DFT results

Calculations on NbB(010) on a Ca2SnO4(101) substrate with r²SCAN+rVV10 yield a shortest distance across of 2.01 Å and an interface dipole of 1.97 eV.
Calculations on ZnPdF6(01-12) on a trigonal SiO2(10-10) substrate with r²SCAN+rVV10 yield a shortest distance across of 1.60 Å.